| Crystal | Symmetry | Case | Method | Remark | Result |
|---|---|---|---|---|---|
| orthorhombic Sr2RhIrSn4 | #38 | - | DFT-r2SCAN | - | bare conduction-electron plasma energy Ep 4.11 eV; lowest unscreened intraband plasma energy over electric-field directions 3.37 eV; lowest plasmon frequency 13.05 eV; solar absorptivity of the opaque material 47 %; visible light transmittance of a 10 nm film 38 %; width of the hyperbolic frequency range 0.00 eV |
| In (101) on top of HfSiO4 (100) (zircon type) | - | - | r2SCAN+rVV10 with HSE06 band edges | - | electron injection barrier 2.23 eV |
| Ni_Ti at the C49-TiSi2(131)/Si(111) interface | - | 1.3×10¹⁴ per cm² | DFT-r2SCAN | another sort of site lies lower; a nearly equal site gives another shift; an idealized interface; this method failed its lab check | E(interstitial in Si interior) − E(main interface site) 1.15 eV; energy at an interstitial site in the interface with respect to the main interfacial site -0.77 eV; substitutional site energy on the Ti site in the first atomic layer of C49-TiSi2, relative to the main interface site 0.00 eV; ΔE for the interstitial in bulk C49-TiSi2 vs. the main interface site 0.14 eV; ΔE(X_Ti, bulk C49-TiSi2), referenced to the main interface site 1.31 eV |
| tetragonal TiNb2Mn3 | #123 | +1% uniaxial strain along [100], other dimensions held | DFT-r2SCAN | - | mean nearest-neighbour distance 2.622 Å; shortest Mn nearest-neighbour distance 2.615 Å; maximum first-shell bond length around manganese 2.648 Å |
| monoclinic BaAs3 | #12 | -0.8% biaxial strain in the (001) plane | PET-OMAD-S (machine-learned potential) | without LO-TO splitting | highest Γ-point phonon frequency 243 cm⁻¹ |
| CaCu3B | P-6m2 | - | DFT-r2SCAN | - | near-Fermi-level density of states (DOS, window half-width ≈ 0.2 eV) 0.405 states/eV per atom; direction-averaged ωp 5.916 eV; ab-plane unscreened plasma frequency 4.540 eV; free-carrier plasma energy in the c direction 7.986 eV; ρ0λ averaged over transport directions 10.36 10⁻¹⁶ Ω m²; basal-plane ρλ 15.72 10⁻¹⁶ Ω m² |
| TaNi3 (001) [Pmmn]/CuAl (10-1) [C2/m] junction | - | - | r2SCAN+rVV10 | - | work of interfacial separation 4.15 J m⁻²; minimum atom–atom distance between film and substrate 2.26 Å; work function of TaNi3 minus that of CuAl 0.438 eV |
| cubic RhPdCuAl | #216 | - | DFT-r2SCAN | - | plasma frequency 5.22 eV; root mean square (RMS) electron velocity on the Fermi surface 8.37 ×10⁵ m/s; electrical resistivity times electron MFP 15.1 ×10⁻¹⁶ Ω m² |